DFT results

We ran r²SCAN on titanium tantalum carbide (Ti2TaC) (P2_1/m, no. 11) and found that its unit cell volume (Z = 4) is 231.8 Å³.
When beta-N4Si3 is calculated with PET-MAD-S 1.6 (machine-learned potential), the unit cell volume is 145.5 Å³, the number of formula units Z is 2 and the volume per atom is 10.39 Å³.
We ran r2SCAN+rVV10 on magnesium zinc sulfide (MgZnS2) (R-3m, no. 166) and found that its unit cell volume (hexagonal axes, 12 atoms) is 201.2 Å³.
When the Fe-Ni compound FeNi2 (Cmcm, no. 63) is calculated with MACE-MPA-0 (machine-learned potential), the cell volume is 135.6 Å³ and the number of atoms in the cell is 12.
When actinium copper tungsten oxide (Ac4Cu3WO12) (R-3c, no. 167) is calculated with r2SCAN+U, the volume of the unit cell (hexagonal axes, 120 atoms) is 1583 Å³.
We ran LDA on spinel MgRh2O4 (Fd-3m) and found that its conventional cell volume is 605.2 Å³ and its number of formula units Z is 8.
We ran r²SCAN on A15 Mo3Si (Pm-3n, no. 223) and found that its unit cell volume is 117.0 Å³, its number of atoms in the cell is 8 and its volume per atom is 14.63 Å³.
When elpasolite AgBiCl6Cs2 is calculated with PBEsol, the unit-cell volume (40 atoms) is 1216 Å³ and the volume per atom is 30.40 Å³.
We ran r²SCAN on Lu2TiO5 (Pnma) and found that its unit cell volume is 409.0 Å³ and its number of formula units Z is 4.
We ran PET-OMAD-S (machine-learned potential) on Al2Si (I4/mmm, no. 139) and found that its unit cell volume (6 atoms) is 92.07 Å³ and its volume per atom is 15.34 Å³.
When vacancy-ordered double perovskite Cl6Cs2Mo is calculated with PBE, the cell volume (Z = 4) is 1194 Å³ and the volume per atom is 33.16 Å³.
We ran r2SCAN+rVV10 on GaS3Te (P2_1/c, no. 14) and found that its unit cell volume (Z = 4) is 502.6 Å³ and its volume per atom is 25.13 Å³.
When Cs2F6Si (Fm-3m, no. 225) is calculated with LDA, the volume of the conventional unit cell (36 atoms) is 630.9 Å³ and the volume per atom is 17.52 Å³.
When the V-Co compound VCo (Pm-3m, no. 221) is calculated with PET-OMat-S (machine-learned potential), the unit-cell volume (2 atoms) is 24.35 Å³.
We ran r²SCAN on the Na-Li-Pt-Al compound NaLiPt4Al8 (R-3m, no. 166) and found that its volume of the unit cell (hexagonal axes) is 704.3 Å³, its number of formula units Z is 3 and its volume per atom is 16.77 Å³.
When calcium scandium tantalum oxide (Ca2ScTaO6) (R-3, no. 148) is calculated with SevenNet-0 (machine-learned potential), the cell volume V (hexagonal axes, 30 atoms) is 381.5 Å³.
We ran HSE06 on MgPd5As (P4/mmm) and found that its unit cell volume (Z = 1) is 109.8 Å³.
We ran r2SCAN+SOC on HfTaCu2 (P-6m2) and found that its conventional cell volume (Z = 1) is 64.02 Å³ and its volume per atom is 16.01 Å³.
We ran r²SCAN on uranium zinc arsenide (UZnAs2) (P4/nmm, no. 129) and found that its conventional cell volume is 162.8 Å³, its number of formula units Z is 2 and its volume per atom is 20.35 Å³.
When InN (P63/mmc) is calculated with r²SCAN, the unit cell volume is 51.44 Å³, the number of atoms in the cell is 4 and the volume per atom is 12.86 Å³.
We ran LAK on AlBN2 (P-4m2, no. 115) and found that its volume of the unit cell (4 atoms) is 32.58 Å³.
When indium vanadium carbide (InVC2) (P6_3mc, no. 186) is calculated with PET-OMat-S (machine-learned potential), the unit-cell volume (Z = 2) is 112.5 Å³.
We ran PBE on CdCs2O6Se2 (R-3m, no. 166) and found that its cell volume V (hexagonal axes, Z = 3) is 653.0 Å³.
When barium bismuth niobium oxide (Ba2BiNbO6) (I4/m, no. 87) is calculated with r²SCAN, the unit cell volume is 315.3 Å³ and the number of atoms in the cell is 20.
We ran PBEsol on Li16NbOP8Ta (R3, no. 146) and found that its unit cell volume (hexagonal axes, 81 atoms) is 1271 Å³.
When BaRh3P3 (Fmmm) is calculated with r2SCAN+rVV10, the unit-cell volume (56 atoms) is 1170 Å³ and the volume per atom is 20.89 Å³.
When the Li-Nb-Rh-Al compound LiNbRhAl (F-43m, no. 216) is calculated with r²SCAN, the cell volume V (16 atoms) is 229.6 Å³ and the volume per atom is 14.35 Å³.
We ran optB86b-vdW on BCLa4Ni2Zn2 (I4/mmm, no. 139) and found that its volume of the unit cell is 428.7 Å³ and its number of formula units Z is 2.
When ClInO (Pmmn, no. 59) is calculated with optB86b-vdW, the volume of the conventional unit cell (6 atoms) is 118.4 Å³.
We ran GFN1-xTB (tight binding) on open-framework Si (Si24) (Cmcm) and found that its unit cell volume is 569.5 Å³ and its number of atoms in the cell is 24.
We ran SevenNet-0 (machine-learned potential) on yttrium indium phosphide (Y3InP4) (Pm-3m, no. 221) and found that its unit cell volume (8 atoms) is 182.9 Å³.
When potassium copper selenide (KCu8Se8) (I4/mmm, no. 139) is calculated with r2SCAN+rVV10, the conventional cell volume is 663.7 Å³, the number of formula units Z is 2 and the volume per atom is 19.52 Å³.